DFT results

DFT (PBEsol) run on Hf4TlGaN2 (space group P-6m2) finished: conventional cell volume (Z = 1) = 126.5 Å³
DFT (PBEsol) run on Ag6Pd2Sn3Sb (space group Pmm2) finished: conventional cell volume = 254.4 Å³, number of atoms in the cell = 12